DFT results

Task: estimate the r2SCAN+rVV10 result for lead mercury gold oxide (PbHg₃Au₈O₁₆) (P-4).
Answer: magnetic moment 0.00 μB/formula unit

Task: estimate the r2SCAN+U result for Ba3Nb2VO9 (P-3m1).
Answer: magnetic moment 0.00 μB/formula unit

Task: estimate the vdW-DF-C09 result for the Cu-Co compound Cu₃Co (P4/mmm) (remark: another spin order may be lower).
Answer: magnetic moment 1.33 μB/formula unit

Q: What does r²SCAN give for LaCoPO (lanthanum cobalt oxyphosphide) (P4/nmm) (remark: the magnetic order is undecided)?
A: The magnetic moment is 0.58 μB/formula unit.

Task: estimate the HSE06 result for LiMnO2 (Pmmn).
Answer: magnetic moment 0.00 μB/formula unit

Q: What does r2SCAN+rVV10 give for indium tin antimonide (InSn₄Sb₅) (R3m)?
A: The magnetic moment is 0.00 μB/formula unit.

Task: estimate the r2SCAN+U result for nickel rhodium ruthenium oxide (NiRhRuO₆) (P-31c).
Answer: magnetic moment 0.00 μB/formula unit

Task: estimate the r²SCAN result for V2CN (P63/mmc) (remark: the magnetic order is undecided).
Answer: magnetic moment 0.7 μB/formula unit